Computed values

Crystal & Symmetry & Method & Result \\
\hline
As2EuPb2 & P-3m1, no. 164 & GGA-PBE & conventional cell volume (5 atoms) 156.5 Å³ \\
CsMg4Bi3 & P4/mmm & GGA-PBE & conventional cell volume 277.5 Å³; number of atoms in the cell 8 \\